Computed values

Q: What does LDA give for the point defect P_{Te} (next to 3 Sb) in BiSb2Te3 [P-3m1] (substituted fraction x = 1/18) (remark: doubtful: it includes the strain energy of another functional's geometry)?
A: The substitution energy E_sub is 0.96 eV.

Q: What does r2SCAN give for the point defect N_{O} (next to 2 Ta) in NaBa3Ta2O9 [P-3m1] (substituted fraction x = 1/18)?
A: The substitution energy E_sub is 5.00 eV.

Q: What does HSE06 give for the point defect Si_{Bi} (9-fold site) in Ba10Bi4O3 [I4/mmm] (substituted fraction x = 1/8)?
A: The substitution energy E_sub is 1.43 eV.

Q: What does BEEF-vdW give for the point defect H_{O} in cubic antiperovskite Ca3GeO (substituted fraction x = 1/7)?
A: The substitution energy E_sub is 6.39 eV.

Q: What does optPBE-vdW give for the point defect Ni_{Ir} in FeIr4Co3 [C2/m] (substituted fraction x = 1/16) (remark: doubtful: it includes the strain energy of another functional's geometry)?
A: The substitution energy E_sub is 0.31 eV.

Task: estimate the r2SCAN+SOC result for the point defect Hf_{W} in Ta2W2Mo [R-3m] (substituted fraction x = 1/14) (remark: doubtful: it includes the strain energy of another functional's geometry).
Answer: substitution energy E_sub 0.67 eV

Q: What does r2SCAN+D3(BJ)-ATM give for the point defect Cl_{O} (next to 1 Hf and 1 Zr) in Ba3Hf2ZrO9 [P-3m1] (substituted fraction x = 1/18)?
A: The substitution energy E_sub is 4.49 eV.